DFT (r2SCAN) gives Ca3Ga2O6 (P21/c) a magnetic moment per formula unit of 0.00 μB.
DFT (r2SCAN) predicts that Ca2PF (P3m1) has a magnetic moment per formula unit of 0.00 μB.
PBEsol+U+SOC predicts that plutonium trifluoride (P63/mmc) has a magnetic moment per formula unit of 4.62 μB.
DFT (r2SCAN) gives Y5NiSe4 (I4/m) a magnetic moment per formula unit of 0.86 μB.
DFT (r2SCAN) predicts that In2WN2 (P63/mmc) has a magnetic moment per formula unit of 0.00 μB.
r²SCAN+U predicts that Ba2NiMnO6 (P-3m1) has a magnetic moment per formula unit of 0.00 μB.
vdW-DF-cx predicts that Sc5Pb3 (P63/mcm) has a magnetic moment per formula unit of 0.00 μB.
DFT (PBEsol) predicts that Mn3BN3 (P4/mmm) (remark: another spin order may be lower) has a magnetic moment per formula unit of 8.40 μB.
DFT (PBEsol) predicts that Na2NiO2 (R-3m) (remark: another spin order may be lower) has a magnetic moment per formula unit of 1.3 μB.
LDA+U predicts that H4CuO2F2 (C2/m) (remark: other calculations of this phase find no net moment) has a magnetic moment per formula unit of 1.00 μB.
DFT (r2SCAN) predicts that CaPt3B (P4mm) has a magnetic moment per formula unit of 0.00 μB.
DFT (PBE) predicts that CaMnSe3 (I4/m) (remark: not the ground state; doubtful: the cell's symmetry or starting geometry may have kept it from a lower structure) has a magnetic moment per formula unit of 0.02 μB.
DFT (r2SCAN) gives La8Ge5Se (I-4) a magnetic moment per formula unit of 0.00 μB.
DFT (PBEsol) predicts that CsPrS2 (R-3m) (remark: other calculations of this phase find no net moment) has a magnetic moment per formula unit of 2.0 μB.
LDA+U gives MnZnSe2 (P-4m2) a magnetic moment per formula unit of 0.00 μB.
r²SCAN+rVV10 gives MAX-phase V2GaN a magnetic moment per formula unit of 0.00 μB.